First-principles data

rhombohedral SrLuTe2 (#166) / DFT (r2SCAN) / unit cell volume (hexagonal axes, Z = 3) 379.4 Å³
tetragonal RbScF2Cl2 (#123) / BEEF-vdW / conventional cell volume 147.2 Å³ / number of formula units Z 1 / volume per atom 24.54 Å³
monoclinic Ga2InAsS3 (#8) / DFT (LDA) / unit-cell volume (14 atoms) 318.6 Å³ / volume per atom 22.75 Å³
rhombohedral CdHgSTe (#160) / rev-vdW-DF2 / unit cell volume (hexagonal axes) 749.1 Å³ / number of formula units Z 6 / volume per atom 31.21 Å³